Computed values

formula & space group & system & functional & remark & result \\
\hline
Tl2Al2Sb2O7 & P-3m1 & - & r2SCAN meta-GGA & - & V/N 18.0 A^3/atom \\
C32H16Cl2GeN8 & P-1 & - & r2SCAN+rVV10 & - & mean Bader charge on germanium atoms 2.26 e; mean Bader charge on carbon atoms 0.27 e; mean Bader charge on nitrogen atoms -1.35 e; mean Bader charge on hydrogen atoms 0.07 e; mean Bader charge on chlorine atoms -0.64 e \\
Si5Sn & P3m1 & - & DFT-LDA & - & lowest Γ-point phonon frequency excluding acoustic modes (imaginary reported as negative) 69.72 cm^-1 \\
Rb2(OH)Br & P21/m & - & r2SCAN+rVV10 & - & root-mean-square displacement of rubidium atoms along a at 298 K 0.175 Å; RMS atomic displacement (Rb, b axis, 298 K) 0.160 Å; u_rms,∥c(Rb, 298 K) 0.153 Å; root-mean-square displacement of oxygen atoms along a at 298 K 0.175 Å; RMS atomic displacement (O, b axis, 298 K) 0.154 Å; u_rms,∥c(O, 298 K) 0.172 Å \\
Ca2Ag2Si & Immm & - & r2SCAN meta-GGA & - & occupation n_4d per Ag atom 9.8; EF-referenced center of mass of the occupied Ag 4d partial DOS -5.57 eV; occupation n_3p per Si atom 4.0; EF-referenced center of mass of the occupied Si 3p partial DOS -2.44 eV \\
ordered Mg1.5Cd0.5Cu & P4/mmm & - & DFT (PBEsol) & without LO-TO splitting & ω_max(Γ) 290 cm^-1 \\
La3AgIn2 & P4/mmm & - & r2SCAN meta-GGA & - & lightness (L*) 81; a* value 0.00; yellowness (b*) 5; C* 5 \\
CuGaTeSe & Cc & gallium-on-copper antisite (GaCu) & r2SCAN+rVV10 with HSE06 band edges & further charges may be stable & charge-state transition level (2+/0) referenced to the VBM 0.85 eV; charge-state transition level (2+/0) under the CBM 0.51 eV \\
Ta3Ru & Immm & - & r2SCAN meta-GGA & - & minimum Ta–Ru interatomic distance 2.77 Å \\
MgCdZn2Se4 & I-42m & N on Se's site, in the growth that favours it most & r2SCAN+rVV10 with HSE06 band edges & further charges may be stable & charge-state +1 formation energy (EF at the VB maximum) 3.51 eV; charge-state 0 formation energy (EF at the VB maximum) 2.99 eV; charge-state -1 formation energy (EF at the VB maximum) 3.33 eV \\
WFeGe & F-43m & - & r2SCAN meta-GGA & - & minimum Fe–Ge interatomic distance 2.42 Å; minimum W–Fe interatomic distance 2.42 Å \\
β-AlAsO4 & - & - & a fit to the RPA's screening (on r2SCAN's bands) & - & range-separation parameter 1.29 Å⁻¹ \\